[r2SCAN] D022 NbGa3: plasma frequency along the a axis = 2.1 eV, c-axis plasma frequency = 2.2 eV
[r2SCAN] WGe2 (space group I4/mmm): plasma frequency along the a axis = 2.6 eV, c-axis plasma frequency = 3.3 eV
[r2SCAN] CaSc2Pd3 (space group P4/mmm): plasma frequency = 5.6 eV, r.m.s. band velocity at the Fermi level = 0.64 ×10⁶ m/s, total DOS at the Fermi level (both spins) = 0.57 per eV per atom, λep = 0.25, transport electron-phonon coupling constant = 0.29, energy below which phonons contribute 50% of the transport coupling constant λtr = 9.9 meV
[r2SCAN] SrPdZn (space group Pnma): plasma frequency = 4.3 eV, r.m.s. band velocity at the Fermi level = 0.65 ×10⁶ m/s, total DOS at the Fermi level (both spins) = 0.37 per eV per atom, λep = 0.26, transport electron-phonon coupling constant = 0.25, energy below which phonons contribute 50% of the transport coupling constant λtr = 11 meV